Calculated properties

DD-RSH-CAM predicts that a neutral mercury-on-zinc antisite defect (Hg_Zn) (site 2 of 5) in mercury zinc sulfide Hg3Zn5S8 (space group Pm) (32-atom cell) has a calculated largest energy gap near the Fermi level of 2.197 eV and a calculated energy separation between the highest filled and lowest empty states of 2.197 eV.